Calculated properties

Task: estimate the r²SCAN result for ordered MnSb<sub>0.75</sub>As<sub>0.25</sub> (P-6m2, hexagonal).
Answer: energy above hull 29 meV/atom, cohesive energy 3.19 eV/atom, states at Fermi level 0.42 per eV per atom, unenhanced Sommerfeld coefficient 1.98 mJ/(mol K²), density 6.63 g/cm³ and formation energy with spin-orbit coupling -0.258 eV/atom